DFT results

Compound	Space group	System	Method	Remark	Result
B1 RbCl	-	p-type conduction	r²SCAN + SOC	-	(PF/τ)_max (300 K) 23 ×10¹⁰ W/(m K² s); (PF/τ)_max (600 K) 39 ×10¹⁰ W/(m K² s); (PF/τ)_max (900 K) 39 ×10¹⁰ W/(m K² s)
TlSb4F13	I-4	electrons	r²SCAN + SOC	-	maximum power factor divided by relaxation time at 300 K with a Seebeck coefficient magnitude of at least 100 μV/K 6.1 ×10¹⁰ W/(m K² s)
Cu3 Nb1 S1 Te3	R3m	n-type carriers	HSE06 + SOC	-	(PF/τ)_max (300 K) 14 ×10¹⁰ W/(m K² s); (PF/τ)_max (600 K) 28 ×10¹⁰ W/(m K² s); (PF/τ)_max (900 K) 35 ×10¹⁰ W/(m K² s)
3R-CuInO2	-	p-type conduction	r²SCAN + SOC	The undoped crystal's own electrons and holes change the coefficient by 10 μV/K or more up to 10¹⁹ per cm³ at 600 K and up to 10²⁰ at 900 K, and the second set's often at heavier doping and lower temperature too. Those values, of which some even have their sign reversed, hang on the gap, and on giving electrons and holes the same relaxation time. r2SCAN usually makes a gap too narrow. HSE06 gives these bands a gap of 1.68 eV	(PF/τ)_max (300 K) 46 ×10¹⁰ W/(m K² s); (PF/τ)_max (600 K) 72 ×10¹⁰ W/(m K² s); (PF/τ)_max (900 K) 82 ×10¹⁰ W/(m K² s)
BaSrS2	R-3m	holes	HSE06 + SOC	-	(PF/τ)_max (300 K) 14 ×10¹⁰ W/(m K² s); (PF/τ)_max (600 K) 50 ×10¹⁰ W/(m K² s); (PF/τ)_max (900 K) 82 ×10¹⁰ W/(m K² s)
In3AlSb4	I-42m	holes	HSE06 + SOC	-	(PF/τ)_max (300 K) 4.6 ×10¹⁰ W/(m K² s); (PF/τ)_max (600 K) 14 ×10¹⁰ W/(m K² s); (PF/τ)_max (900 K) 29 ×10¹⁰ W/(m K² s)
Ag1 O3 Ta1	R-3c	p-type conduction	r²SCAN + SOC	-	(PF/τ)_max (300 K) 27 ×10¹⁰ W/(m K² s); (PF/τ)_max (600 K) 30 ×10¹⁰ W/(m K² s); (PF/τ)_max (900 K) 29 ×10¹⁰ W/(m K² s)
Al1 As4 In3	P-43m	n-type carriers	r²SCAN + SOC	The undoped crystal's own electrons and holes change the coefficient by 10 μV/K or more up to 10¹⁸ per cm³ at 900 K, and the second set's often at heavier doping and lower temperature too. Those values hang on the gap, and on giving electrons and holes the same relaxation time. r2SCAN usually makes a gap too narrow. HSE06 gives these bands a gap of 0.93 eV	maximum power factor divided by relaxation time at 900 K with a Seebeck coefficient magnitude of at least 100 μV/K 4.5 ×10¹⁰ W/(m K² s)
stannite Cu2HgGeS4	I-42m	p-type conduction	r²SCAN + SOC	The undoped crystal's own electrons and holes change the coefficient by 10 μV/K or more up to 10¹⁹ per cm³ at 600 K and up to 10²⁰ at 900 K, and the second set's often at heavier doping and lower temperature too. Those values, of which some even have their sign reversed, hang on the gap, and on giving electrons and holes the same relaxation time. r2SCAN usually makes a gap too narrow. HSE06 gives these bands a gap of 1.09 eV	(PF/τ)_max (300 K) 16 ×10¹⁰ W/(m K² s); (PF/τ)_max (600 K) 45 ×10¹⁰ W/(m K² s); (PF/τ)_max (900 K) 72 ×10¹⁰ W/(m K² s)
Hg4 S2 Se1 Te1	I-42m	p-type conduction	r²SCAN + SOC	The undoped crystal's own electrons and holes change the coefficient by 10 μV/K or more up to 10¹⁹ per cm³ at 300 K, up to 10²⁰ at 600 K and up to 10²⁰ at 900 K, and the second set's often at heavier doping and lower temperature too. Those values, of which some even have their sign reversed, hang on the gap, and on giving electrons and holes the same relaxation time. r2SCAN usually makes a gap too narrow	maximum power factor divided by relaxation time at 300 K with a Seebeck coefficient magnitude of at least 100 μV/K 6.0 ×10¹⁰ W/(m K² s); maximum power factor divided by relaxation time at 600 K with a Seebeck coefficient magnitude of at least 100 μV/K 29 ×10¹⁰ W/(m K² s)
Bi2ZnPdO6	R3	holes	r²SCAN + SOC	The undoped crystal's own electrons and holes change the coefficient by 10 μV/K or more up to 10¹⁸ per cm³ at 600 K and up to 10¹⁹ at 900 K, and the second set's often at heavier doping and lower temperature too. Those values, of which some even have their sign reversed, hang on the gap, and on giving electrons and holes the same relaxation time. r2SCAN usually makes a gap too narrow. HSE06 gives these bands a gap of 1.74 eV	(PF/τ)_max (300 K) 23 ×10¹⁰ W/(m K² s); (PF/τ)_max (600 K) 33 ×10¹⁰ W/(m K² s); (PF/τ)_max (900 K) 38 ×10¹⁰ W/(m K² s)
As2 Be1 K4	R-3m	p-type conduction	HSE06 + SOC	The holes are so heavy that they may hop rather than move in bands, which the calculation assumes	(PF/τ)_max (300 K) 17 ×10¹⁰ W/(m K² s); (PF/τ)_max (600 K) 19 ×10¹⁰ W/(m K² s); (PF/τ)_max (900 K) 19 ×10¹⁰ W/(m K² s)
Ni1 Pt2 Se6	C2/m	n-type carriers	r²SCAN + SOC	The undoped crystal's own electrons and holes change the coefficient by 10 μV/K or more up to 10²⁰ per cm³ at 300 K, up to 10²¹ at 600 K and up to 10²¹ at 900 K, and the second set's often at heavier doping and lower temperature too. Those values hang on the overlap, and on giving electrons and holes the same relaxation time. r2SCAN can close a real gap. HSE06 gives these bands a gap of 0.11 eV	maximum power factor divided by relaxation time at 600 K with a Seebeck coefficient magnitude of at least 100 μV/K 39 ×10¹⁰ W/(m K² s)
Ba3 Hf2 S7	I4/mmm	p-type conduction	r²SCAN + SOC	The undoped crystal's own electrons and holes change the coefficient by 10 μV/K or more up to 10¹⁸ per cm³ at 900 K, and the second set's often at heavier doping and lower temperature too. Those values hang on the gap, and on giving electrons and holes the same relaxation time. r2SCAN usually makes a gap too narrow. HSE06 gives these bands a gap of 1.49 eV	(PF/τ)_max (300 K) 9.9 ×10¹⁰ W/(m K² s); (PF/τ)_max (600 K) 29 ×10¹⁰ W/(m K² s); (PF/τ)_max (900 K) 45 ×10¹⁰ W/(m K² s)
2H-MoSeS	P63mc	holes	HSE06 + SOC	-	maximum power factor divided by relaxation time at 600 K with a Seebeck coefficient magnitude of at least 100 μV/K 11 ×10¹⁰ W/(m K² s); maximum power factor divided by relaxation time at 900 K with a Seebeck coefficient magnitude of at least 100 μV/K 23 ×10¹⁰ W/(m K² s)
N2 Sr1 Zr1	R-3m	n-type carriers	r²SCAN + SOC	The undoped crystal's own electrons and holes change the coefficient by 10 μV/K or more up to 10¹⁸ per cm³ at 600 K and up to 10¹⁹ at 900 K, and the second set's often at heavier doping and lower temperature too. Those values hang on the gap, and on giving electrons and holes the same relaxation time. r2SCAN usually makes a gap too narrow. HSE06 gives these bands a gap of 1.15 eV	(PF/τ)_max (300 K) 9.7 ×10¹⁰ W/(m K² s); (PF/τ)_max (600 K) 26 ×10¹⁰ W/(m K² s); (PF/τ)_max (900 K) 47 ×10¹⁰ W/(m K² s)